Calculations on the point defect Co$_{\mathrm{Fe}}^{×}$ (next to 1 Co and 11 Ni) in orthorhombic Fe$_3$CoNi$_8$ in Cmmm, orthorhombic (pure-element reservoirs, 24-atom supercell) with GGA-PBEsol yield a formation energy of 0.47 eV.